Calculated properties

| formula | space group | theory | real part of the dielectric function at 633 nm | dielectric loss factor ε″ at 633 nm wavelength |
|---|---|---|---|---|
| BaLaAg2 | P4/mmm | r2SCAN | -0.09 | 11 |
| SnHgSr | P6$_{3}$mc, #186 | r2SCAN | -3.3 | 43 |
| BaLaCoO4 | Cm | r2SCAN+U | 3.4 | 2.0 |
| SnLa$_{4}$S$_{3}$ | I4/mmm, #139 | r2SCAN+rVV10 | 2.3 | 7.8 |
| GaIn$_{4}$Sr$_{5}$ | P4/mmm, #123 | r2SCAN | -9.1 | 9.3 |
| Zr2IrPt3Si4 | P-4m2 | r2SCAN | 14 | 23 |
| Ni$_{3}$Zr$_{2}$Si | P6$_{3}$/mmc, #194 | r2SCAN | 0.23 | 28 |
| GaAg$_{3}$Ca$_{4}$ | Pmm2, #25 | r2SCAN | -9.0 | 9.4 |
| Cu$_{3}$Fe | P$\bar{6}$m2, #187 | r2SCAN | -8.3 | 16 |
| CuPdNi$_{2}$ | P4/mmm, #123 | r2SCAN | -11 | 18 |
| Ru$_{2}$Hf$_{3}$ | P4/mmm, #123 | r2SCAN | 5.8 | 22 |
| Ga$_{3}$Cu$_{2}$Hf | Cmmm, #65 | r2SCAN | 4.3 | 23 |
| Ga$_{3}$NiY | Pnma, #62 | r2SCAN | 2.5 | 21 |
| AlAuDy | Pnma, #62 | r2SCAN | -4.3 | 17 |
| Y$_{8}$Si$_{3}$Te$_{3}$S | R$\bar{3}$m, #166 | r2SCAN+rVV10 | 4.5 | 13 |
| Zr8Rh3Cu | P4/mmm | r2SCAN | -0.61 | 28 |
| Cu$_{4}$Pd$_{5}$W | P4/mmm, #123 | r2SCAN | -6.7 | 21 |
| GaPd$_{5}$P | P4/mmm, #123 | r2SCAN | -3.7 | 32 |
| BiYb$_{2}$BaNa$_{3}$Sb$_{2}$ | Amm2, #38 | r2SCAN+rVV10 | 14 | 4.6 |
| ScMgPdAg | F-43m | r2SCAN | -4.9 | 6.4 |
| YNi2As2 | P4/nmm | r2SCAN | 2.9 | 16 |
| RhTbGe | Pnma, #62 | r2SCAN | 6.2 | 15 |
| Al$_{2}$ZnMg$_{5}$ | Cmcm, #63 | r2SCAN | -36 | 14 |
| Al$_{6}$Ag$_{2}$Pd | Immm, #71 | r2SCAN | -5.9 | 4.3 |